First-principles data

WP (tungsten phosphide) (#186) was studied in PET-MAD-S 1.6 (machine-learned potential), where its unit-cell volume (4 atoms) equals 64.88 Å³. Within SevenNet-l3i5 (machine-learned potential), Ni4Pt4Cu (#139) is found to have a volume of the unit cell of 242.0 Å³, a number of formula units Z of 2 and a volume per atom of 13.44 Å³. Within r2SCAN+SOC, Hf4GaAlN2 (#187) is found to have a cell volume of 123.8 Å³ and a number of formula units Z of 1. TiO2 (titanium dioxide) (#62) was studied in GGA-PBEsol, where its unit cell volume (Z = 4) equals 198.1 Å³. double perovskite barium calcium tungstate (#225) was studied in r²SCAN, where its unit cell volume (40 atoms) equals 593.6 Å³. Ni2SeTe2 (P-1) was studied in SevenNet-0 (machine-learned potential), where its conventional cell volume (10 atoms) equals 207.7 Å³. double perovskite barium indium niobate was studied in GGA-PBEsol, where its unit cell volume equals 565.3 Å³ and its number of formula units Z equals 4. Within MACE-MPA-0 (machine-learned potential), Hf3Co6Al2In (Immm) is found to have a unit cell volume of 337.1 Å³, a number of formula units Z of 2 and a volume per atom of 14.04 Å³. Within r²SCAN, LiRh2B2 (#15) is found to have a cell volume V of 275.6 Å³, a number of formula units Z of 4 and a volume per atom of 13.78 Å³. Within r2SCAN+rVV10, CsNaBe2Cl6 (#1) is found to have a unit cell volume of 253.0 Å³ and a number of formula units Z of 1. Within r2SCAN+rVV10, C6H8Cl2N4O8 (#14) is found to have a unit cell volume (Z = 2) of 547.7 Å³. Within PBE0, rhombohedral cesium germanium iodide is found to have a conventional cell volume (hexagonal axes) of 677.8 Å³ and a number of atoms in the cell of 15.